DFT results

compound	symmetry	functional	result
VW2Mo	Fm-3m	r²SCAN	cell volume (16 atoms) 241.8 Å³; volume per atom 15.11 Å³
cubic perovskite strontium hafnium oxide	-	GGA-PBEsol	unit cell volume 68.51 Å³; number of formula units Z 1
cubic Ti3Zn	Pm-3m	r²SCAN	conventional cell volume (4 atoms) 64.05 Å³
cubic La2MgPb	Fm-3m	AM05	unit cell volume (16 atoms) 483.5 Å³
tetragonal MgCd2ZnSe4	P-42m	HSEsol	unit cell volume (8 atoms) 207.2 Å³
cubic Lu3Co6Si2	Im-3m	GGA-PBE	unit cell volume (44 atoms) 639.8 Å³
tetragonal MgTi11Si8	P4/m	PET-OMat-S (machine-learned potential)	unit cell volume (Z = 1) 308.9 Å³
orthorhombic MgBr2 (magnesium dibromide)	Ibam	HSE06+D3	unit-cell volume (Z = 4) 365.9 Å³